Calculated properties

With HSE06+D3, we obtain for Sn3Pt2S7Se3 (P3m1) a unit cell volume of 334.8 Å³ and a number of formula units Z of 1.
With r2SCAN, we obtain for Nb3Co (Pm-3n) a unit cell volume of 129.1 Å³ and a number of atoms in the cell of 8.
Calculations on BaSrAsSbO6 (Cm) with HSE06 yield a volume of the conventional unit cell of 281.4 Å³, a number of formula units Z of 2 and a volume per atom of 14.07 Å³.
With r2SCAN, we obtain for RaAl4 (I4/mmm) a unit cell volume (Z = 2) of 246.8 Å³.
Calculations on YCuPbS3 (P2_1/m) with r2SCAN yield a cell volume (Z = 2) of 260.6 Å³ and a volume per atom of 21.72 Å³.
With LDA, we obtain for TiReSeTe3 (P3m1) a volume of the unit cell (6 atoms) of 139.1 Å³.
Calculations on GeSe (Cmcm) with r²SCAN+rVV10 yield a unit cell volume (8 atoms) of 181.7 Å³.
With PBEsol, we obtain for TiNbCN (P-6m2) a unit cell volume (Z = 1) of 47.94 Å³.